Computed values

rock-salt CZr (space group Fm-3m) by mBEEF => DOS near E_F (about ±0.4 eV) 0.142 states/eV per atom
Ti2PSe2 (space group C2/m) by PBEsol => DOS near E_F (about ±0.4 eV) 0.394 states/eV per atom
La3AlC (space group Pm-3m) by PBEsol => DOS near E_F (about ±0.4 eV) 0.821 states/eV per atom
quaternary Heusler CoFeGaMn (space group F-43m), superlattice with a 1 + 1 repeat by MS-PBEl (remark: doubtful) => DOS near E_F (about ±0.4 eV) 0.639 states/eV per atom, spin polarisation of the electronic states near the Fermi level 81.86 %, largest single-site spin moment (m_max) 2.954 μ_B
Al8Cu4La (space group C2/m), Cd replacing Al (14-fold site), on 1 of 16 sublattice sites by PBEsol => DOS near E_F (about ±0.4 eV) 0.278 states/eV per atom
CuInGa4O8 (space group F-43m) by LDA => DOS near E_F (about ±0.4 eV) 0.504 states/eV per atom, largest single-site spin moment (m_max) 0.000 μ_B
CaNi4Si2 (space group P42/mnm) by WC => DOS near E_F (about ±0.4 eV) 0.574 states/eV per atom
Co8Ga4NbTa3 (space group Pm-3m), nonmagnetic calculation by LDA => DOS near E_F (about ±0.4 eV) 1.040 states/eV per atom
Sr4In2Zn6Sn3Ge5 (space group Fmm2), -0.75% biaxial strain in the (001) plane by r2SCAN (remark: doubtful) => DOS near E_F (about ±0.4 eV) 0.168 states/eV per atom
Ti3Re8Al (space group P3m1), +3% biaxial strain in the (0001) plane by r2SCAN (remark: doubtful: the average over energy may be far from the value at the Fermi level itself, and can even change the other way) => DOS near E_F (about ±0.4 eV) 0.785 states/eV per atom
MgYAgAu (space group I4/mmm) by HSE06 => DOS near E_F (about ±0.4 eV) 0.441 states/eV per atom, ω_max(Γ) of the simulation cell 214.7 cm^-1, E_mix (ref. MgYAu2 and MgYAg2, both P4/mmm) -11.17 meV atom⁻¹
TaWMo2S8 (space group Cm), -1.2% biaxial strain in the (100) plane by GFN1-xTB (tight binding) => DOS near E_F (about ±0.4 eV) 0.361 states/eV per atom, strain energy E_s 3.177 meV atom⁻¹, ⟨σ_∥⟩ (tension positive) -2.594 GPa
B19 NbPt by PBEsol => DOS near E_F (about ±0.4 eV) 0.802 states/eV per atom
MgPd9Ta2 (space group P4/mmm) by MS-PBEl => DOS near E_F (about ±0.4 eV) 0.406 states/eV per atom
RuPb2 (space group I4/mcm), on the lattice of RuSn2 by PBEsol => DOS near E_F (about ±0.4 eV) 0.703 states/eV per atom, ω_max(Γ) of the simulation cell 234.7 cm^-1
C6Hf3Nb2Ta (space group C2/m) by r2SCAN => DOS near E_F (about ±0.4 eV) 0.284 states/eV per atom
SSe2Sn2Te (space group Imm2) by r²SCAN+SOC => DOS near E_F (about ±0.4 eV) 0.151 states/eV per atom
CrNi2 (space group I4/mmm) by r²SCAN+rVV10 => DOS near E_F (about ±0.4 eV) 1.086 states/eV per atom
Ni2V3 (space group C2/c) by r2SCAN => DOS near E_F (about ±0.4 eV) 1.155 states/eV per atom
La12Y3In (space group P4/mmm), neutral In interstitial, 32-atom cell by EV93 => DOS near E_F (about ±0.4 eV) 1.383 states/eV per atom
D019 Fe3Ga, Pd replacing Fe, on 1 of 18 sublattice sites by HSE06 => DOS near E_F (about ±0.4 eV) 0.359 states/eV per atom, spin polarisation of the electronic states near the Fermi level -37.62 %, total spin moment m_s of the cell 47.32 μ_B, largest single-site spin moment (m_max) 3.051 μ_B
Nb4SSeTe4 (space group Cm), superlattice with a 1 + 1 repeat by PBEsol => DOS near E_F (about ±0.4 eV) 0.399 states/eV per atom
Al2In4N3P3 (space group Cm) by PBEsol => DOS near E_F (about ±0.4 eV) 0.109 states/eV per atom
L12 Fe3Pt (space group Pm-3m) by HSE12s => DOS near E_F (about ±0.4 eV) 0.678 states/eV per atom, spin polarisation of the electronic states near the Fermi level -64.95 %, largest single-site spin moment (m_max) 3.516 μ_B; vs measured: ordered moment = 2.7 μB (ordered fcc, for Fe)